orthorhombic CaRuSb2Te6 in Pmn2_1 by r²SCAN → volume of the conventional unit cell 2494 Å³, number of atoms in the cell 80
cubic rubidium cesium yttrium fluoride (Rb2CsYF6) in Fm-3m by GGA-PBEsol → cell volume V (Z = 4) 944.6 Å³, volume per atom 23.62 Å³
hexagonal molybdenum aluminum nitride (Mo2AlN) in P-6m2 by GGA-PBEsol → unit cell volume 50.21 Å³, number of formula units Z 1
hexagonal zirconium sulfide (Zr3S) in P6_322 by SevenNet-0 (machine-learned potential) (remark: doubtful: it relaxed to a cell whose proportions differ from the given one's by over 8%) → conventional cell volume (8 atoms) 176.1 Å³, volume per atom 22.01 Å³
tetragonal Ni-Cu-Zn compound NiCu2Zn in P4/mmm by optB88-vdW → unit cell volume (Z = 1) 47.28 Å³
tetragonal BaTiO3 in P4mm by vdW-DF-C09 → unit cell volume (Z = 1) 63.62 Å³
K2Li2TiSe4 in C2/m by r2SCAN+D3(BJ)-ATM → unit cell volume (18 atoms) 408.7 Å³
MnFeO4 in Cmmm by r²SCAN → unit-cell volume 107.5 Å³, number of atoms in the cell 12
rhombohedral scandium(III) sulfide (Sc2S3) in R-3m by r2SCAN+D3(BJ) → unit-cell volume (hexagonal axes) 335.0 Å³, number of formula units Z 3, volume per atom 22.34 Å³
PuI2Cl in Immm by r2SCAN+rVV10 → volume of the conventional unit cell (Z = 2) 321.1 Å³
MgAl2H8 in P1 by vdW-DF-cx → unit-cell volume 108.8 Å³, number of formula units Z 1
orthorhombic indium vanadate (InVO4) in Cmcm by RPBE → volume of the unit cell 351.6 Å³, number of formula units Z 4, volume per atom 14.65 Å³